terbium scandate (Pnma) by optB88-vdW => formation energy -3.86 eV/atom
PdBaSe$_{2}$O$_{6}$ (C2/c) by DFT-PBEsol => formation energy -1.34 eV/atom
coccinite (mercury(II) iodide) by r²SCAN+rVV10 => formation energy -0.33 eV/atom; vs expt.: formation enthalpy = -25.2 kcal/mol (coccinite, red form)
Bi$_{2}$LuLi$_{3}$ (P$\bar{3}$m1) by DFT-HSE06 (remark: doubtful: it includes the strain energy of another functional's geometry) => formation energy -0.75 eV/atom
zinc-blende cadmium telluride by HSEsol => formation energy -0.54 eV/atom; vs expt.: formation enthalpy = -102 kJ/mol (298 K)
TaNi5 (P-62m) by vdW-DF-cx => formation energy -0.23 eV/atom
CsTlFe2Br8 (P-1) by r²SCAN+U+rVV10 => formation energy -0.94 eV/atom
ScRbF$_{2}$BrCl (I4/mmm) by PET-MAD-S 1.6 (machine-learned potential) => formation energy -3.16 eV/atom
In$_{3}$SbTe$_{4}$ (R$\bar{3}$m) by r²SCAN+rVV10 => formation energy -0.29 eV/atom
SrIn2S4 (Fddd) by r²SCAN+rVV10 => formation energy -1.30 eV/atom
W$_{2}$NbTa (Fm$\bar{3}$m) by DFT-r2SCAN => formation energy -0.06 eV/atom
TaClF$_{8}$ (Pcca) by r²SCAN+rVV10 => formation energy -2.40 eV/atom
ScCsP$_{2}$Se$_{3}$S$_{4}$ (C2) by r²SCAN+rVV10 => formation energy -0.92 eV/atom
Zn$_{5}$Cu$_{4}$Pd (P4/mmm) by DFT-r2SCAN => formation energy -0.20 eV/atom
Au$_{3}$AcSi (I4mm) by DFT-r2SCAN => formation energy -0.69 eV/atom
Ir$_{2}$BaO$_{6}$ (P$\bar{3}$1m) by DFT-r2SCAN => formation energy -1.41 eV/atom